| crystal | space group | case | functional | Seebeck coefficient at 900 K (doping 1e+18 per cm³) [μV/K] | Seebeck coefficient at 900 K (doping 1e+19 per cm³) [μV/K] | Seebeck coefficient at 900 K (doping 1e+20 per cm³) [μV/K] | Seebeck coefficient at 900 K (doping 1e+21 per cm³) [μV/K] |
|---|---|---|---|---|---|---|---|
| trigonal LaSnSbO6 | No. 149 | holes | HSE06+SOC | 866 | 668 | 469 | 271 |